Calculations on C17H13ClO2 (P21) with r2SCAN+rVV10 yield a unit cell volume (Z = 2) of 652.1 Å³.